Simulation summary

Compound	Symmetry	System	Theory	Result
TaNb6Co6	R-3m	+0.75% biaxial strain in the (10-10) plane	SevenNet-l3i5 (machine-learned potential)	volume 15 Å³/atom
AgCu2MnS4	I-42m	-	r2SCAN + SOC	spin magnetisation 0.15 T